First-principles data

1. Y3Si5/silicon(111) metal-semiconductor junction, with Te segregated at the interface: r2SCAN with HSE06 band edges (remark: this method failed its lab check) Schottky barrier to the conduction band 0.15 eV, Schottky barrier to the valence band 0.97 eV